Computed values

Ag$_{2}$SnTe$_{3}$ (space group Cmc2$_{1}$) by HSE06+SOC -> Seebeck coefficient at zero doping and T = 300 K -453 uV/K, Seebeck coefficient at zero doping and T = 600 K -234 uV/K, Seebeck coefficient at zero doping and T = 900 K -117 uV/K
SrZnAsF (space group P4/nmm) by r2SCAN+SOC (remark: The undoped crystal's own electrons and holes change the coefficient by 10 μV/K or more up to 10¹⁸ per cm³ at 900 K, and the second set's often at heavier doping and lower temperature too. Those values hang on the gap, and on giving electrons and holes the same relaxation time. r2SCAN usually makes a gap too narrow. HSE06 gives these bands a gap of 1.42 eV) -> Seebeck coefficient at zero doping and T = 600 K -333 uV/K, Seebeck coefficient at zero doping and T = 900 K -196 uV/K